Crystal, Space group, Theory, Mean electron mass [m_e]
LiPb2Br4Cl, "C2/m, #12", r2SCAN+rVV10, 0.38